r2SCAN shifted to the HSE06 gap run on hexagonal Ba3 Gd1 O9 Ru2 (P6₃/mmc) finished: calculated offset of the absorption onset above the band gap = 0.17 eV, direct absorption onset at α = 10 μm⁻¹ = 1.89 eV, α at 589 nm (direct transitions only) = 6.7 per μm, η_max of an ideal 0.5 μm thick solar cell (direct transitions only) = 25.4 %
r2SCAN with HSE06 band edges run on tetragonal Be1 S5 Zn4 (I-4m2), zinc vacancy, Wyckoff position 4e at (0, 0, 0.2) (remark: further charges may be stable) finished: E(3+/2+) - E_VBM = 0.03 eV, E_CBM - E(3+/2+) = 3.72 eV, E(-/2-) - E_VBM = 1.24 eV, E_CBM - E(-/2-) = 2.51 eV